Task: estimate the r2SCAN+rVV10 result for SrCa5Se6 in C2/m.
Answer: nearest neighbours (Ca–Se) 2.92 Å and nearest neighbours (Sr–Se) 3.05 Å

Q: What does DFT-r2SCAN give for MgZn2-type KAg2?
A: The nearest neighbours (Ag–Ag) is 2.87 Å and the nearest neighbours (K–Ag) is 3.41 Å.